At the DFT-r2SCAN level, monoclinic Au4CdSe8Si2Zn (space group Pm) shows a volume of the conventional unit cell of 402.5 Å³ and a number of formula units Z of 1. At the DFT-PBEsol level, Mg2CdZn3Te6 (space group P3m1) shows a volume of the conventional unit cell of 367.8 Å³ and a number of formula units Z of 1. At the DFT-PBEsol level, cubic SrZrO3 (space group Pm-3m) shows a volume of the conventional unit cell of 70.63 Å³ and a number of atoms in the cell of 5. At the MACE-MPA-0 (machine-learned potential) level, tetragonal NbNi2Si2 (space group I4/mmm) shows a volume of the conventional unit cell of 128.7 Å³, a number of formula units Z of 2 and a volume per atom of 12.87 Å³. At the SevenNet-l3i5 (machine-learned potential) level, tetragonal Ir5Pt3 (space group P4/mmm) shows a volume of the conventional unit cell of 120.3 Å³ and a number of atoms in the cell of 8. At the DFT (LDA) level, CuAu-ordered AlAs2Ga (space group P-4m2) shows a volume of the conventional unit cell of 90.23 Å³, a number of atoms in the cell of 4 and a volume per atom of 22.56 Å³. According to PET-OMAD-S+D3(BJ) (machine-learned potential), rhombohedral MgSe4Y2 (space group R-3m) has a volume of the conventional unit cell (hexagonal axes, 21 atoms) of 598.0 Å³ and a volume per atom of 28.47 Å³. At the DFT-PBEsol level, orthorhombic AuCd (space group Pnma) shows a volume of the conventional unit cell (8 atoms) of 145.1 Å³ and a volume per atom of 18.14 Å³. According to DFT-r2SCAN, tetragonal AsGaO3Sr2Zn (space group P4/nmm) has a volume of the conventional unit cell (Z = 2) of 251.4 Å³. According to DFT-r2SCAN, CsAsBr6 (space group R-3) has a volume of the conventional unit cell (hexagonal axes) of 815.0 Å³ and a number of formula units Z of 3. According to PET-OMAD-S (machine-learned potential), orthorhombic AlAs2Ga3P2 (space group Pmm2) has a volume of the conventional unit cell (8 atoms) of 171.5 Å³. According to DFT-HSE06, monoclinic GaIn7O12 (space group C2/c) has a volume of the conventional unit cell of 1010 Å³ and a number of formula units Z of 4. According to DFT-PBEsol, trigonal AtCoO6Pb (space group P312) has a volume of the conventional unit cell of 123.6 Å³ and a number of atoms in the cell of 9. According to SevenNet-l3i5 (machine-learned potential), O2Ti(B) (space group C2/m) has a volume of the conventional unit cell of 293.5 Å³ and a number of formula units Z of 8. At the r2SCAN+rVV10 level, C4H9N4Sb (space group P-1) shows a volume of the conventional unit cell of 368.6 Å³ and a number of formula units Z of 2. According to rVV10, monoclinic IPY (space group P21/c) has a volume of the conventional unit cell (12 atoms) of 375.5 Å³. According to HSEsol, monoclinic Au3NaO6Pt2 (space group C2/m) has a volume of the conventional unit cell (Z = 2) of 306.2 Å³ and a volume per atom of 12.76 Å³. At the PET-MAD-S 1.6 (machine-learned potential) level, TiSnS4 (space group P21/c) shows a volume of the conventional unit cell (Z = 2) of 232.7 Å³. At the Stillinger-Weber (force field) level, Zn5S4Te (space group I-4) shows a volume of the conventional unit cell (20 atoms) of 432.3 Å³ and a volume per atom of 21.61 Å³. At the MACE-MPA-0 (machine-learned potential) level, tetragonal Al2CS (space group I-42d) shows a volume of the conventional unit cell (Z = 4) of 241.3 Å³. According to DFT-PBE, Ru2TiGe (space group Fm-3m) has a volume of the conventional unit cell of 224.8 Å³ and a number of formula units Z of 4. At the MACE-MPA-0 (machine-learned potential) level, rhombohedral Fe2O3 (space group R-3c) shows a volume of the conventional unit cell (hexagonal axes) of 327.3 Å³ and a number of atoms in the cell of 30. At the SevenNet-l3i5 (machine-learned potential) level, Rb4Br2IClF4 (space group Amm2) shows a volume of the conventional unit cell of 701.1 Å³ and a number of formula units Z of 2. At the PBE+U level, monoclinic Na2Ni2O3 (space group P21/c) shows a volume of the conventional unit cell of 180.7 Å³ and a number of formula units Z of 2.